CaEr4Sb4Te [I4/mmm]
functional: DFT-r2SCAN
cell volume: 589.8 Å³
number of formula units Z: 2
volume per atom: 29.49 Å³